The (11-1) surface of ScAsO4 [P21/c] (atoms: as cut) was studied in r²SCAN+rVV10, where its surface ionization energy (IE) calculated with a semilocal XC functional equals 7.95 eV and its surface electron affinity χ from a semilocal functional equals 5.24 eV. The (110) facet of LiGaSi$_{2}$O$_{6}$ clinopyroxene [C2/c] (atoms: as cut) was studied in DFT (r2SCAN), where its surface ionization energy (IE) calculated with a semilocal XC functional equals 7.31 eV and its surface electron affinity χ from a semilocal functional equals 1.97 eV. The (010) facet of monoclinic HfRe$_{2}$N$_{6}$ [C2/c] was studied in r²SCAN+rVV10 (remark: a learned potential puts a cut that couldn't be used 0.29 J/m² lower), where its surface ionization energy (IE) calculated with a semilocal XC functional equals 7.52 eV and its surface electron affinity χ from a semilocal functional equals 6.20 eV. The (100) surface of Cs2PtAs2 [Cmcm] (atoms: as cut) was studied in DFT (r2SCAN), where its surface ionization energy (IE) calculated with a semilocal XC functional equals 3.57 eV and its surface electron affinity χ from a semilocal functional equals 2.47 eV.